crystal; space group; functional; result
Ag6AuSb; P4/mmm; r²SCAN; "bare intraband plasma frequency ħω_p 6.44 eV; minimum Drude plasma frequency over polarization directions 6.13 eV; −ε′/ε″ (633 nm) 1.2; αs (opaque sample) 25 %; light transmittance τv of a 10 nm layer 33 %; width of the hyperbolic frequency range 0.00 eV"
MoPt2Zn; P4/mmm; r²SCAN; "bare intraband plasma frequency ħω_p 4.55 eV; minimum Drude plasma frequency over polarization directions 4.37 eV; energy of the lowest plasmon mode 21.05 eV; −ε′/ε″ (633 nm) 0.11; αs (opaque sample) 36 %; light transmittance τv of a 10 nm layer 19 %"
Y2ZrInC (yttrium zirconium indium carbide); P4/mmm; r²SCAN; "bare intraband plasma frequency ħω_p 3.00 eV; minimum Drude plasma frequency over polarization directions 2.89 eV; energy of the lowest plasmon mode 0.67 eV; threshold photon energy ħω_ib for interband absorption 0.68 eV; spectral width of the transmission window above the plasmon 0.01 eV; αs (opaque sample) 52 %"
ScTaIr6; P4/mmm; r²SCAN; "bare intraband plasma frequency ħω_p 5.73 eV; minimum Drude plasma frequency over polarization directions 5.67 eV; energy of the lowest plasmon mode 13.89 eV; αs (opaque sample) 40 %; light transmittance τv of a 10 nm layer 18 %; width of the hyperbolic frequency range 0.00 eV"
LaZrAs2 (lanthanum zirconium arsenide); R-3m; r²SCAN; "bare intraband plasma frequency ħω_p 4.24 eV; minimum Drude plasma frequency over polarization directions 4.07 eV; energy of the lowest plasmon mode 11.44 eV; αs (opaque sample) 58 %; light transmittance τv of a 10 nm layer 37 %; width of the hyperbolic frequency range 0.00 eV"
La-Y-Cu compound LaYCu4; Immm; r²SCAN; "bare intraband plasma frequency ħω_p 4.48 eV; minimum Drude plasma frequency over polarization directions 3.32 eV; energy of the lowest plasmon mode 11.96 eV; −ε′/ε″ (633 nm) 1.6; αs (opaque sample) 30 %; light transmittance τv of a 10 nm layer 50 %"
HfTaCN; R3m; r²SCAN; "bare intraband plasma frequency ħω_p 6.97 eV; minimum Drude plasma frequency over polarization directions 5.37 eV; energy of the lowest plasmon mode 23.36 eV; −ε′/ε″ (633 nm) 1.4; αs (opaque sample) 28 %; light transmittance τv of a 10 nm layer 43 %"
Ba-Zn-Ga compound BaZnGa3; I-4m2; r²SCAN; "bare intraband plasma frequency ħω_p 4.87 eV; minimum Drude plasma frequency over polarization directions 4.24 eV; energy of the lowest plasmon mode 11.94 eV; αs (opaque sample) 41 %; light transmittance τv of a 10 nm layer 17 %; width of the hyperbolic frequency range 0.00 eV"